First-principles data

## Li4O in P6/mmm
r2SCAN results
calculated E_gap: 0.0 eV

## ScAl3N4 in Cm, Al on N's site, site 2a at 0.3 0 0.29
r2SCAN with HSE06 band edges results
acceptor ionization energy (0/-1): 3.43 eV
(0/-1) defect level below the bottom of the conduction band: 1.60 eV
(-1/-2) defect level above the top of the valence band: 4.07 eV
(-1/-2) defect level below the bottom of the conduction band: 0.96 eV

## Ag₃YbCl₆ in P1̄
r2SCAN+rVV10 shifted to the HSE06 gap results
absorption threshold for vertical transitions at α = 1 μm⁻¹: 2.21 eV
calculated E_onset − Eg: 0.02 eV
absorption threshold for vertical transitions at α = 10 μm⁻¹: 2.21 eV
linear absorption coefficient (direct transitions, 589 nm): 0.00 per μm
photovoltaic efficiency limit of a 0.5 μm film from direct optical transitions: 17.7 %

## YSb₃Se₆ in P2₁/c, (011) slab
r2SCAN results
surface energy γ: 0.2 J/m²

## Au₂TeSe in Cm
r2SCAN+rVV10 results
remark: metallic, and in good metals electrons carry most of the heat
bulk modulus divided by modulus of rigidity: 2.76
longitudinal sound velocity: 2.13 km/s
sound velocity vT (shear mode): 1.05 km/s
mean sound speed: 1.18 km/s
Debye temperature TD: 121 K
minimum lattice thermal conductivity κ_min: 0.28 W/mK

## SnGaIr₂Fe₄ in P4̄m2
PBEsol+SOC results
magnetization M: 1.3 μ_B/atom

## Mg₅Sc₄Ho in P4/mmm
r2SCAN results
modulus of rigidity (G): 30 GPa
modulus of elasticity: 74 GPa

## In₃Ni₂Y in Cmcm
r2SCAN results
yttrium 4d occupation number per atom: 2.1
band center ε_4d − EF of occupied Y states: -2.29 eV
nickel 3d occupation number per atom: 8.9
band center ε_3d − EF of occupied Ni states: -1.85 eV
indium 5s occupation number per atom: 1.1
band center ε_5s − EF of occupied In states: -5.99 eV